DFT results

At the r²SCAN level, orthorhombic Zn2Ga7P9 in No. 44 shows a unit cell volume of 724.0 Å³ and a number of formula units Z of 2.
According to LDA, tetragonal Cs2RuCl4Br2 in No. 139 has a unit cell volume of 491.0 Å³ and a number of atoms in the cell of 18.
According to LDA, trigonal Cs2Sn2PSb in No. 156 has a unit cell volume of 210.8 Å³, a number of formula units Z of 1 and a volume per atom of 35.13 Å³.
At the rVV10 level, monoclinic TiPt2S2Se4 in No. 12 shows a unit cell volume of 390.2 Å³, a number of formula units Z of 2 and a volume per atom of 21.68 Å³.
At the ωB97X level, rhombohedral CsKNb2O6 in No. 160 shows a unit cell volume (hexagonal axes) of 435.7 Å³ and a number of formula units Z of 3.
According to PET-OMat-S+D3(BJ) (machine-learned potential), tetragonal Al3BN2P2 in No. 115 has a unit cell volume of 101.7 Å³ and a number of atoms in the cell of 8.
At the PBEsol level, YSc2InN4 in I4/mmm shows a unit cell volume (16 atoms) of 198.1 Å³.
At the LDA level, cubic Pb3P4 in No. 215 shows a unit cell volume (Z = 1) of 173.6 Å³ and a volume per atom of 24.80 Å³.
At the r²SCAN level, NbPSe in Immm shows a unit cell volume (Z = 4) of 211.1 Å³.
At the r²SCAN+rVV10 level, tetragonal Sr4MnRe3Si4 in No. 121 (remark: not the ground state) shows a unit cell volume of 579.0 Å³, a number of formula units Z of 2 and a volume per atom of 24.13 Å³.
According to LDA, trigonal Ga4TeSeS2 in No. 156 has a unit cell volume of 186.9 Å³ and a number of formula units Z of 1.
At the GFN1-xTB (tight binding) level, tetragonal ordered Sn0.125Ge0.125Si0.75 in No. 82 shows a unit cell volume (16 atoms) of 372.1 Å³.
According to vdW-DF-cx, trigonal In2AlAs3 in No. 164 has a unit cell volume (6 atoms) of 132.1 Å³.
At the PET-OMAD-S (machine-learned potential) level, rhombohedral Hg5Zn2Se3Te4 in No. 160 shows a unit cell volume (hexagonal axes) of 1266 Å³ and a number of atoms in the cell of 42.
At the HSE06 level, rhombohedral ordered LaGa0.5Al0.5O3 in No. 148 shows a unit cell volume (hexagonal axes) of 338.4 Å³ and a number of atoms in the cell of 30.
At the optB88-vdW level, orthorhombic InAlO3 in No. 74 shows a unit cell volume of 203.9 Å³, a number of formula units Z of 4 and a volume per atom of 10.19 Å³.